* GaRbSe2 [I4/mcm]: r²SCAN total magnetic moment 0.00 μB per formula unit
* Co3O4 [Fd-3m]: r2SCAN+U total spin moment 0.00 μB/formula unit
* cubic perovskite IrBaO3: HSE06 total magnetic moment per formula unit 1.0 μB
* VWO4 [Cmmm]: r²SCAN total magnetic moment 2.20 μB per formula unit
* PdPbS [P213]: r2SCAN+rVV10 total spin moment per formula unit 0.00 μB
* Fe8ZrYB2 [P6/mmm]: r²SCAN total spin moment 16.31 μB per formula unit
* L12 Pd3Fe [Pm-3m]: PBE magnetic moment 4.27 μB per formula unit
* TeBr2F2 [Fmm2]: r²SCAN magnetic moment 0.00 μB/formula unit
* Pd13Ni3Te2 [C2/m]: r²SCAN (remark: the magnetic order is undecided) magnetic moment 4.53 μB/formula unit
* La5Ni2PtGa2Si3BrF [R3m]: r2SCAN+rVV10 (remark: the magnetic order is undecided) net moment per formula unit 0.33 μB
* Bi2CuO4 [C2/c]: r2SCAN+rVV10 net moment per formula unit 0.00 μB
* BaHfCr2O7 [Imma]: r²SCAN (remark: another spin order may be lower) magnetic moment 4.00 μB per formula unit
* TiCa4N4 [P-1]: r²SCAN magnetic moment 0.00 μB/formula unit
* Th5CdAs4 [I4/m]: r2SCAN+rVV10 net magnetic moment 0.00 μB per formula unit
* Bi2Ti2O7 [P212121]: r²SCAN net magnetic moment 0.00 μB/formula unit
* GdO [R3m]: r²SCAN magnetic moment 0.00 μB per formula unit
* K4Sn2GeSi [I-4]: r²SCAN net magnetic moment 0.00 μB/formula unit
* Ta2MnO6 [P42/mnm]: PBEsol (remark: other calculations of this phase find no net moment) magnetic moment 5.00 μB per formula unit
* SnSi2O6 [C2/c]: r²SCAN total spin moment 0.00 μB/formula unit
* Al2GaInPd4 [P21]: r²SCAN total spin moment 0.00 μB/formula unit
* NiO2 [P42/mnm]: HSE06 net magnetic moment 0.00 μB/formula unit
* VNi2AgS4 [P-42m]: PBEsol (remark: other calculations of this phase find no net moment) net moment 1.61 μB/formula unit
* Ga2O3 [I4/m]: r²SCAN magnetic moment per formula unit 0.00 μB
* PuAg2K2Te4 [C2/m]: r2SCAN+rVV10 total magnetic moment 0.00 μB per formula unit